First-principles data

- Ni$_{2}$CoSr (space group R$\bar{3}$m): r2SCAN small-sphere absorption in water over the 400–700 nm range 17 μm²/μm³, small-sphere absorption in water over the 700–1350 nm range 6.1 μm²/μm³
- Sn$_{3}$ZnAu$_{4}$Ca$_{2}$ (space group P$\bar{4}$m2): r2SCAN small-sphere absorption in water over the 400–700 nm range 21 μm²/μm³, small-sphere absorption in water over the 700–1350 nm range 6.4 μm²/μm³
- AgLa$_{7}$ (space group Fm$\bar{3}$m): r2SCAN small-sphere absorption in water over the 400–700 nm range 14 μm²/μm³, small-sphere absorption in water over the 700–1350 nm range 2.6 μm²/μm³
- AlNi$_{2}$Y$_{4}$Ge$_{4}$ (space group C2/m): r2SCAN small-sphere absorption in water over the 400–700 nm range 13 μm²/μm³, small-sphere absorption in water over the 700–1350 nm range 4.9 μm²/μm³
- SrPd3Zn2 (space group P6/mmm): r2SCAN small-sphere absorption in water over the 400–700 nm range 21 μm²/μm³, small-sphere absorption in water over the 700–1350 nm range 4.0 μm²/μm³
- La3Sb2S (space group Immm): r²SCAN+rVV10 small-sphere absorption in water over the 400–700 nm range 11 μm²/μm³, small-sphere absorption in water over the 700–1350 nm range 8.5 μm²/μm³
- Al$_{4}$PtScGe$_{2}$ (space group R$\bar{3}$m): r2SCAN small-sphere absorption in water over the 400–700 nm range 13 μm²/μm³, small-sphere absorption in water over the 700–1350 nm range 4.8 μm²/μm³
- Cu$_{2}$Pt$_{3}$ (space group P$\bar{3}$m1): r2SCAN small-sphere absorption in water over the 400–700 nm range 17 μm²/μm³, small-sphere absorption in water over the 700–1350 nm range 3.0 μm²/μm³
- GaRu$_{3}$Ge$_{2}$ (space group P4/mmm): r2SCAN small-sphere absorption in water over the 400–700 nm range 13 μm²/μm³, small-sphere absorption in water over the 700–1350 nm range 9.9 μm²/μm³
- Pt$_{4}$Ni$_{2}$Mo$_{3}$ (space group C2/m): r2SCAN small-sphere absorption in water over the 400–700 nm range 7.5 μm²/μm³, small-sphere absorption in water over the 700–1350 nm range 2.9 μm²/μm³
- Pd$_{6}$MgAs$_{2}$ (space group C2/m): r2SCAN small-sphere absorption in water over the 400–700 nm range 22 μm²/μm³, small-sphere absorption in water over the 700–1350 nm range 4.9 μm²/μm³
- Ni$_{6}$VTi (space group P$\bar{6}$m2): r2SCAN small-sphere absorption in water over the 400–700 nm range 7.9 μm²/μm³, small-sphere absorption in water over the 700–1350 nm range 2.3 μm²/μm³